We ran LDA on Hg2Zn2S3Se [Pm] and found that its cell volume V is 178.4 Å³ and its number of atoms in the cell is 8. When monoclinic ClCrLaO4 [#12] is calculated with r2SCAN, the cell volume V (28 atoms) is 508.5 Å³. When Co2NiCu3 [P3m1] is calculated with PBEsol, the cell volume V is 65.20 Å³ and the number of atoms in the cell is 6. When orthorhombic MgPtSn2 [#63] is calculated with r2SCAN, the cell volume V is 342.6 Å³ and the number of atoms in the cell is 16. When trigonal ordered Mg0.5Hg0.5O [#156] is calculated with SevenNet-l3i5 (machine-learned potential), the cell volume V (4 atoms) is 61.07 Å³ and the volume per atom is 15.27 Å³. When hexagonal Ge2Ir3SiTi3 [#189] is calculated with r2SCAN, the cell volume V (9 atoms) is 134.3 Å³. We ran PBE on NaErSe2 [Fd-3m] and found that its cell volume V is 1622 Å³ and its number of atoms in the cell is 64. We ran r2SCAN+rVV10 on tetragonal AsFe2 [#129] and found that its cell volume V is 82.68 Å³ and its number of formula units Z is 2.